Computed values

benitoite (BaTiSi3O9), point defect Va(Ba)^0, Ba-rich limit
functional: r²SCAN
defect formation energy: 11.37 eV

Tl2Te3 (C2/c)
functional: r²SCAN+rVV10
average Bader charge of Tl: 0.45 e
average Bader charge of Te: -0.30 e